r2SCAN, for one domain at 0 K predicts that Nb2Sr2O7 [Ima2, #46] has a size of the longitudinal piezoelectric coefficient d along c of 13.6 pC/N.

r2SCAN, for one domain at 0 K gives half-Heusler RuVSb a size of the longitudinal piezoelectric coefficient d along c of 0.0 pC/N.